monoclinic Mg$_{2}$CoN$_{2}$ (space group C2/m)
functional: r2SCAN meta-GGA
bulk over shear modulus: 1.74
longitudinal sound speed: 6.92 km/s
transverse sound speed: 3.95 km/s
mean sound speed: 4.39 km/s
Debye temperature: 575 K
minimum lattice thermal conductivity: 1.6 W/(m K)

monoclinic Rh$_{2}$Pt$_{2}$Cu (space group C2/m)
functional: r2SCAN meta-GGA
remark: metallic, and in good metals electrons carry most of the heat
bulk over shear modulus: 2.64
longitudinal sound speed: 4.93 km/s
transverse sound speed: 2.47 km/s
mean sound speed: 2.78 km/s
Debye temperature: 343 K
minimum lattice thermal conductivity: 0.95 W/(m K)

orthorhombic Ti$_{3}$Pd$_{2}$In$_{3}$ (space group Immm)
functional: r2SCAN meta-GGA
remark: metallic, and in good metals electrons carry most of the heat
bulk over shear modulus: 2.49
longitudinal sound speed: 4.68 km/s
transverse sound speed: 2.40 km/s
mean sound speed: 2.68 km/s
Debye temperature: 305 K
minimum lattice thermal conductivity: 0.77 W/(m K)

Cs2PdI6 (space group Fm-3m)
functional: r²SCAN+rVV10
bulk over shear modulus: 1.96
longitudinal sound speed: 2.20 km/s
transverse sound speed: 1.21 km/s
mean sound speed: 1.35 km/s
Debye temperature: 118 K
minimum lattice thermal conductivity: 0.22 W/(m K)

Pt2SnO6 (space group C2/m)
functional: r²SCAN+rVV10
bulk over shear modulus: 1.61
longitudinal sound speed: 4.29 km/s
transverse sound speed: 2.50 km/s
mean sound speed: 2.78 km/s
Debye temperature: 361 K
minimum lattice thermal conductivity: 0.99 W/(m K)

Pt5Ge (space group C2/m)
functional: r2SCAN meta-GGA
remark: metallic, and in good metals electrons carry most of the heat
bulk over shear modulus: 4.49
longitudinal sound speed: 4.03 km/s
transverse sound speed: 1.67 km/s
mean sound speed: 1.89 km/s
Debye temperature: 226 K
minimum lattice thermal conductivity: 0.66 W/(m K)

cubic LaAu$_{4}$Sb (space group F$\bar{4}$3m)
functional: r2SCAN meta-GGA
remark: metallic, and in good metals electrons carry most of the heat
bulk over shear modulus: 13.4
longitudinal sound speed: 2.96 km/s
transverse sound speed: 0.77 km/s
mean sound speed: 0.88 km/s
Debye temperature: 94 K
minimum lattice thermal conductivity: 0.32 W/(m K)

monoclinic K$_{4}$CuAgSb$_{2}$ (space group C2/m)
functional: r²SCAN+rVV10
bulk over shear modulus: 2.14
longitudinal sound speed: 3.06 km/s
transverse sound speed: 1.64 km/s
mean sound speed: 1.83 km/s
Debye temperature: 171 K
minimum lattice thermal conductivity: 0.35 W/(m K)

Sr2ZnO3 (space group C2/c)
functional: r2SCAN meta-GGA
bulk over shear modulus: 1.97
longitudinal sound speed: 5.36 km/s
transverse sound speed: 2.95 km/s
mean sound speed: 3.29 km/s
Debye temperature: 396 K
minimum lattice thermal conductivity: 1.0 W/(m K)

tetragonal ordered Mg$_{0.5}$Cd$_{0.5}$SiAs$_{2}$ (space group I$\bar{4}$)
functional: r2SCAN meta-GGA
bulk over shear modulus: 2.00
longitudinal sound speed: 5.08 km/s
transverse sound speed: 2.78 km/s
mean sound speed: 3.10 km/s
Debye temperature: 322 K
minimum lattice thermal conductivity: 0.72 W/(m K)

NiMn2SnO6 (space group P1)
functional: r²SCAN+U
bulk over shear modulus: 2.44
longitudinal sound speed: 6.87 km/s
transverse sound speed: 3.53 km/s
mean sound speed: 3.96 km/s
Debye temperature: 534 K
minimum lattice thermal conductivity: 1.6 W/(m K)

rhombohedral YNi$_{2}$SbO$_{6}$ (space group R3)
functional: r²SCAN+U
bulk over shear modulus: 2.21
longitudinal sound speed: 6.69 km/s
transverse sound speed: 3.55 km/s
mean sound speed: 3.97 km/s
Debye temperature: 523 K
minimum lattice thermal conductivity: 1.5 W/(m K)